Ba₂O₈P₂Pd (No. 12)
functional: DFT (r2SCAN)
shear modulus μ: 25.2 GPa
elastic modulus (E): 67.2 GPa
Poisson's ratio (μ): 0.33
theoretical density: 4.46 g/cm^3
B: 65.0 GPa
elastic anisotropy index Aᵁ: 2.0

BF₃Na₂O₄S (No. 2)
functional: DFT (r2SCAN)
εs: 5

MnPdSi (P-62m), (20-21) surface, ending in half a plane of Pd over MnSi, pattern: 2 of 2 that end so
functional: DFT (r2SCAN)
tensile surface stress τ averaged over in-plane directions: 1.5 N/m

Ca₄In₂N (No. 141)
functional: DFT (r2SCAN)
EFG tensor eigenvalue Vzz for In: -5.16 ×10²¹ V/m²
asymmetry parameter η of the In EFG tensor: 0.21
unsigned quadrupole coupling constant (QCC) of In: 96.4 MHz
maximum indium nuclear quadrupole resonance (NQR) frequency: 16.0 MHz
EFG tensor eigenvalue Vzz for N: -0.90 ×10²¹ V/m²
asymmetry parameter η of the N EFG tensor: 0.00

F₃KOTe (No. 86)
functional: DFT (r2SCAN)
EFG tensor eigenvalue Vzz for Te: -58.3 ×10²¹ V/m²
asymmetry parameter η of the Te EFG tensor: 0.25
EFG tensor eigenvalue Vzz for O: 11.3 ×10²¹ V/m²
asymmetry parameter η of the O EFG tensor: 0.60
unsigned quadrupole coupling constant (QCC) of O: 6.98 MHz
maximum oxygen nuclear quadrupole resonance (NQR) frequency: 1.97 MHz

AgBaS₃Sc (No. 62), Sc-on-Ba antisite defect
functional: r2SCAN with HSE06 band edges
remark: further charges may be stable
number of unpaired electrons in the +1 charge state: 0.00
number of unpaired electrons in the 0 charge state: 1

Ca₃Cl₂Fe₂O₅ (No. 139)
functional: DFT (r2SCAN)
density of electronic states g(E) within roughly 0.4 eV on either side of the Fermi level: 0.193 states/eV per atom
spin polarisation near the Fermi level: -57.50 %
largest atomic spin magnetic moment: 3.964 μ_B

CsCl-type AlSc
functional: DFT (r2SCAN)
magnetic moment: 0.0 μB per atom